Computed values

At the r2SCAN+D3(BJ)-ATM+SOC level, Mo$_3$Cd in Pm$\bar{3}$n shows a cell volume (Z = 2) of 129.1 Å³ and a volume per atom of 16.13 Å³.